First-principles data

| compound | symmetry | case | functional | formation energy with Fermi level in mid gap [eV] |
|---|---|---|---|---|
| Hg2BeTe3 | Cmc21 | I on Te's site, site 8b at 0.15 0.19 0.39, in the growth that favours it most | r2SCAN+rVV10 with HSE06 band edges | 0.83 |